{"formula": "LaAuO2", "sg": "R-3m, rhombohedral", "xc": "PBEsol", "conventional cell volume (hexagonal axes, 12 atoms) [Å³]": 227.0, "volume per atom [Å³]": 18.92}
{"formula": "C2H6N10S2", "sg": "P-1", "xc": "PBEsol+D3(BJ)", "volume of the conventional unit cell [Å³]": 203.6, "number of formula units Z": 1}
{"formula": "MgZnGa4O8", "sg": "F-43m, cubic", "xc": "r2SCAN", "conventional cell volume [Å³]": 582.1, "number of formula units Z": 4, "volume per atom [Å³]": 10.40}
{"formula": "SiSe2", "sg": "C2, monoclinic", "xc": "PBEsol", "unit-cell volume [Å³]": 766.4, "number of formula units Z": 8}